Simulation summary

Task: estimate the r2SCAN meta-GGA result for the inner-shell 2p electrons of P atoms in ordered TiSb0.5P0.5 (space group P6_3/mmc) (reference: CoP, in space group 62).
Answer: core-level binding energy referenced to the Fermi level 128.08 eV, binding energy shift ΔE_B -1.42 eV, initial-state CLS -1.68 eV and final-state contribution to the core-level shift 0.26 eV

Task: estimate the HSE06 hybrid DFT result for hydrogen in an interstitial position (H_i) in gahnite (zinc aluminate).
Answer: (+1/-1) thermodynamic transition level above the valence band edge 4.55 eV and (+1/-1) thermodynamic transition level below the conduction band edge 1.44 eV

Task: estimate the r2SCAN+rVV10 result for rhombohedral NaYS2 (10-14) covered by cubic GdSb (100) (remark: this method failed a lab check: work of separation).
Answer: W_sep 0.49 J/m^2

Experiment gives unstrained SrHfO3 (Pnma) a static permittivity of 19 (approximate value).
Q: What does GGA-PBEsol give for SrHfO3 (strontium hafnate) (space group Cmcm) (+2% biaxial strain in (001), no Poisson relaxation)?
A: The static k value is 57.8.

Task: estimate the r2SCAN meta-GGA result for W5Mo4Re3C12 (space group P4/mmm).
Answer: net spin moment 0.00 μ_B/atom

Task: estimate the PBE0 result for a carbon atom occupying an aluminum lattice site neighboring a carbon atom occupying an aluminum lattice site (C_Al–C_Al) in sapphire (aluminium oxide) (remark: C_Al–C_Al(-4) may not be converged; the host may rearrange around C_Al(-3)).
Answer: binding energy of the complex (energy cost of separating the pair) for (C_Al-C_Al)^{-4} from C_Al^{-3} + C_Al^{-1} 4.71 eV

Task: estimate the r2SCAN meta-GGA result for Ti5GeSb3 (space group P6_3/mcm).
Answer: average Bader volume of Ti 11.7 Å^3, average Bader volume of Ge 19.9 Å^3 and average Bader volume of Sb 27.6 Å^3

Task: estimate the DD-RSH-CAM result for Ba2MgSe2Cl2 (space group I4/mmm) (keeping the Ba2MgS2Cl2 lattice).
Answer: calculated band gap 3.51 eV

Task: estimate the r2SCAN meta-GGA result for Hf2Pd2GaSb (space group I-42d).
Answer: m*_DOS (electrons) 0.77 mₑ, electron effective density of states (Nc) at 300 K 1.7e+19 cm^-3, ΔE to next CB 0.00 eV, effective hole mass 0.70 mₑ, DOS effective mass m*_DOS (holes) 2.7 mₑ and effective density of states at the valence band edge at 300 K 1.1e+20 cm^-3

Task: estimate the HSE06 hybrid DFT result for sulvanite-type Cu3TaSe4 (space group P-43m).
Answer: high-frequency dielectric constant 5.94, refractive index n 2.44, refractive index anisotropy (Δn) 0.000, normal-incidence reflectance below the band gap 0.175 and electronic part of the polarisability (α_el) 27.0 Å³ per formula unit

Task: estimate the HSE06 hybrid DFT result for Zn_Al or Zn_Ga at the Al0.25Ga0.75As/GaAs(001) interface (sheet concentration of 1.56×10¹⁴ atoms/cm²).
Answer: bulk-to-interface segregation energy ΔE_seg (GaAs bulk reference) 0.02 eV, bulk-to-interface segregation energy ΔE_seg (Al0.25Ga0.75As bulk reference) -0.04 eV and partition energy in Al0.25Ga0.75As relative to GaAs 0.06 eV

Task: estimate the r2SCAN meta-GGA result for the (001) face of FeSnRuO6 (space group P4_2nm) (outermost layer half a layer of SnO2, subsurface RuO2).
Answer: WF 5.53 eV

Task: estimate the HSE06 hybrid DFT result for K2US3 (space group C2/m).
Answer: calculated smallest direct band-gap energy E_g,dir 2.47 eV

Task: estimate the r2SCAN with HSE06 band edges result for a tin monovacancy (V_Sn) in Cu2HgSnSe3S (space group Cm) (at the chemical potential limit most favorable to the defect) (remark: further charges may be stable).
Answer: defect formation energy of the +2 charge state for E_F at the valence band edge 1.98 eV and defect formation energy of the +1 charge state for E_F at the valence band edge 2.27 eV

Q: What does r2SCAN meta-GGA give for ZrCu4Zn8 (space group I4/mmm)?
A: The average net Bader charge per Zr atom is 1.52 e, the average net Bader charge per Cu atom is -0.31 e and the average net Bader charge per Zn atom is -0.04 e.

Q: What does r2SCAN meta-GGA give for the (107) surface of Mg3Au2 (space group I4/mmm)?
A: The WF is 3.74 eV.